| formula | symmetry | theory | unit cell volume [Å³] | number of atoms in the cell |
|---|---|---|---|---|
| chromium monosilicide (CrSi) | Pm3̄m | AM05 | 22.86 | 2 |